Formula  Space group  Theory  Vibrational entropy at 50 K [J/(mol K)]  Vibrational entropy at 100 K [J/(mol K)]  Vibrational entropy at 200 K [J/(mol K)]  Vibrational entropy at 298 K [J/(mol K)]  Vibrational entropy at 600 K [J/(mol K)]  Vibrational entropy at 1000 K [J/(mol K)]
GeSb2Se4  R3m  r²SCAN+rVV10  51.1  130.9  237.3  304.5  424.9  513.1
Ba2NCl  R-3m  r²SCAN+rVV10  24.0  64.8  122.4  159.6  227.6  278.0